Calculated properties

PbCu3InS4 (Ama2, orthorhombic) / PBEsol / strong-absorption onset (α = 10 μm⁻¹) 1.515 eV / reflectivity at 589 nm 39.51 % / n at 589 nm 3.776 / 589 nm extinction coefficient 1.470 / n at 193 nm 1.713 / 193 nm extinction coefficient 2.160